Simulation summary

Formula & Space group & Case & Functional & Remark & Result \\
\hline
BaCaMg & P4/nmm & - & r²SCAN & - & imaginary part of the interband dielectric function at 0.5 eV 62; imaginary part of the interband dielectric function at 0.75 eV 45; imaginary part of the interband dielectric function at 1 eV 26; imaginary part of the interband dielectric function at 1.25 eV 18; imaginary part of the interband dielectric function at 1.5 eV 12; imaginary part of the interband dielectric function at 2 eV 6.7 \\
FeCo2Ni & P4/mmm & - & BEEF-vdW & - & density of states N(E) averaged over approximately EF ± 0.4 eV 0.927 states/eV per atom; degree of spin polarisation around EF -52.00 %; maximum site-projected spin moment 2.624 Bohr magnetons \\
LiCa2CuH6 & Fm-3m & - & r²SCAN & - & ΔE_hull 48 meV per atom; cohesion energy 2.81 eV atom⁻¹; mass density 2.77 g/cm^3 \\
TaPdAu & Imm2 & - & r²SCAN & - & Pd quadrupolar coupling magnitude 45.4 MHz; highest NQR transition frequency for Pd 13.3 MHz \\
NiZnAl4 & I41/amd & - & linear response in r2SCAN & - & electron-phonon coupling constant 0.31 \\
LaMn2Al2C & P4/mmm & neutral La-site vacancy, calculated in a cell of 24 atoms & GGA-PBEsol & doubtful & net μ_spin per cell 7.753 Bohr magnetons \\
NiPd3 & Cmmm & - & PBEsol+DMFT & - & highest long-lived on-site d-electron moment in the paramagnetic (PM) phase 0.853 Bohr magnetons; instantaneous d-shell moment (maximum over sites) 1.048 Bohr magnetons \\
SrSnV2O8 & C2/c & F on O's site, site 8f at 0.04 0.28 0.09 & HSE & - & (+/0) defect level above the top of the valence band 2.94 eV; (+/0) defect level below the bottom of the conduction band 1.91 eV \\
Ti5Ni6Cu & Immm & - & GGA-PBEsol & - & lowest zone-centre optic mode frequency (negative when imaginary) -80.25 cm⁻¹ \\
Bi2O2BrCl & P4mm & - & DD-r2SCANH with spin-orbit coupling & - & computed Eg 3.39 eV \\
La3AlO6 & Ia-3 & - & HSE & - & enthalpy of formation -3.16 eV atom⁻¹ \\
Bi2O2(SO4) & C2/c & Ni substituting for Bi, defect formation energy minimized over growth conditions & r2SCAN with HSE06 band edges & further charges may be stable & formation energy with the Fermi level at midgap 1.17 eV \\
CaMgPdGa2 & Imm2 & - & r²SCAN & - & mean Bader charge on calcium atoms 1.41 e; mean Bader charge on magnesium atoms 1.50 e; mean Bader charge on palladium atoms -1.52 e; mean Bader charge on gallium atoms -0.70 e \\
Ag14ZnGe & Amm2 & - & r²SCAN & - & Ge 4p PDOS per atom integrated over occupied states 3.3; barycentre of the filled part of the Ge 4p band referenced to the Fermi energy -3.40 eV \\
SrCaCuS3 & Cmcm & - & r²SCAN & - & ρλ product along the least favorable axis 699 ×10⁻¹⁶ Ω m² \\
Mg2PdAg & P4/mmm & - & r²SCAN & - & bulk elastic modulus 83 GPa \\